Simulation summary

We ran DFT-r2SCAN on Ir2Sn2Sr in No. 129 and found that its bare intraband plasma frequency ħω_p is 3.61 eV, its minimum unscreened ħω_p over polarizations is 2.13 eV, its lowest plasmon energy ħω_pl is 12.61 eV, its quasi-static Q_LSPR (−ε_1/ε_2) at 633 nm is 0.31, its opaque-surface solar absorptance α_sol is 40 % and its visible transmittance T_vis at a film thickness of 10 nm is 32 %.
When the (0001) surface of CaFe2Sb2(PO4)6 in R-3 (ending in Fe over 3 O) is calculated with r²SCAN+U, the energy of filled surface states above the top of the valence band is 0.20 eV, the empty surface state depth below E_C is 0.82 eV and the mean in-plane tensile surface stress is -1.0 N/m.
We ran HSE06+BSE on F6PdS2 in No. 2 and found that its E_X (lowest bright state) is 2.398 eV.
When I3La3Ru in No. 11 is calculated with r²SCAN+rVV10, the La 5d PDOS at E_F (states/eV/La atom) is 0.24, the La 4f PDOS at E_F (states/eV/La atom) is 0.020, the Ru 4d PDOS at E_F (states/eV/Ru atom) is 0.044 and the I 5p PDOS at E_F (states/eV/I atom) is 0.013.